Computed values

r2SCAN+rVV10 run on Cs3SbS3 (P213) finished: unit cell volume (Z = 4) = 1066 Å³
MACE-MPA-0 (machine-learned potential) run on intermetallic AuAg7InGa (Pm) finished: unit cell volume (10 atoms) = 185.9 Å³
DFT-r2SCAN run on Zr3TiN5 (Cm) finished: unit cell volume = 225.7 Å³, number of formula units Z = 2
DFT-PBEsol run on Li4SiCS6 (C2) finished: unit cell volume = 445.2 Å³, number of atoms in the cell = 24
DFT-r2SCAN run on intermetallic WNiPt3 (Cm) finished: unit cell volume = 143.6 Å³, number of atoms in the cell = 10
DFT-r2SCAN run on intermetallic MnNi2Rh5 (I4/mmm) finished: unit cell volume (Z = 2) = 208.3 Å³
PET-OMat-S (machine-learned potential) run on intermetallic ZrGa2 (Cmmm) finished: unit cell volume (Z = 4) = 216.8 Å³, volume per atom = 18.07 Å³
rSCAN run on CsAlSi (P-6m2) finished: unit cell volume = 98.02 Å³, number of atoms in the cell = 3